Calculated properties

r2SCAN + SOC predicts that monoclinic As2Te3 (remark: The undoped crystal's own electrons and holes change the coefficient by 10 μV/K or more up to 10¹⁹ per cm³ at 600 K and up to 10²⁰ at 900 K, and the second set's often at heavier doping and lower temperature too. Those values, of which some even have their sign reversed, hang on the gap, and on giving electrons and holes the same relaxation time. r2SCAN usually makes a gap too narrow. HSE06 gives these bands a gap of 0.58 eV) has an intrinsic Seebeck coefficient at 300 K with DOS scattering of -353 μV/K, an intrinsic Seebeck coefficient at 600 K with DOS scattering of -200 μV/K and an intrinsic Seebeck coefficient at 900 K with DOS scattering of -154 μV/K.

HSE06 + SOC gives ordered Cd0.75Zn0.25O (Pmn2_1, no. 31) an intrinsic Seebeck coefficient at 900 K with DOS scattering of -698 μV/K.